With r²SCAN, we obtain for trigonal AgWSbO6 (P-31c) (calculated at 300 K) a lattice thermal conductivity of 2.2 W/(m K), an isotopically pure lattice thermal conductivity of 2.2 W/(m K), a lattice thermal conductivity in 100 nm grains of 1.9 W/(m K), a lattice thermal diffusivity of 0.95 mm²/s, an isochoric heat capacity of 2.32 MJ/(m³ K) and a heat capacity weighted anharmonic linewidth percent of frequency of 3.2. With r²SCAN, we obtain for hexagonal BaNi2In9 (P6/mmm) a quadrupole coupling size (Ni) of 3.41 MHz and a highest NQR line (Ni) of 1.70 MHz.